With PBEsol, we obtain for tetragonal Mg₂Pt₅P₂ (space group P4/mmm, no. 123) a unit cell volume of 137.1 Å³ and a number of formula units Z of 1.
Calculations on rhombohedral NbReO₆ (space group R3m, no. 160) with HSEsol yield a volume of the conventional unit cell (hexagonal axes, Z = 3) of 332.6 Å³.
With LDA, we obtain for orthorhombic AuN₂ (space group Fmmm, no. 69) a cell volume V of 161.0 Å³, a number of formula units Z of 4 and a volume per atom of 13.41 Å³.
With r2SCAN, we obtain for tetragonal ordered Ge₀.₅Sn₀.₅S₂ (space group I-4, no. 82) a conventional cell volume (12 atoms) of 317.8 Å³.
With PBE, we obtain for anatase-type ZrO₂ a volume of the unit cell of 173.5 Å³, a number of atoms in the cell of 12 and a volume per atom of 14.46 Å³.
With SevenNet-l3i5 (machine-learned potential), we obtain for orthorhombic Mg₂Zn₆Se₃STe₄ (space group Fmm2, no. 42) a volume of the conventional unit cell (64 atoms) of 1729 Å³.
Calculations on monoclinic Zn₄AlVO₈ (space group P2/m, no. 10) with MACE-MPA-0 (machine-learned potential) yield a unit-cell volume of 148.9 Å³ and a number of formula units Z of 1.
Calculations on rhombohedral Mg₇InBi₆ (space group R3, no. 146) with r2SCAN+rVV10 yield a cell volume (hexagonal axes) of 1262 Å³, a number of atoms in the cell of 42 and a volume per atom of 30.04 Å³.
With PBEsol, we obtain for trigonal HfNb₂TaN₄ (space group P3m1, no. 156) a unit cell volume of 85.22 Å³ and a number of formula units Z of 1.
Calculations on tetragonal BaPrMn₂O₆ (space group P4/mmm, no. 123) with r2SCAN+U yield a unit cell volume of 118.8 Å³, a number of formula units Z of 1 and a volume per atom of 11.88 Å³.
With r2SCAN, we obtain for monoclinic LaNiC₂ (space group Cc, no. 9) a conventional cell volume (16 atoms) of 220.2 Å³.
Calculations on CoNiTe2 (space group R-3m) with PBEsol yield a cell volume V (hexagonal axes) of 209.9 Å³ and a number of formula units Z of 3.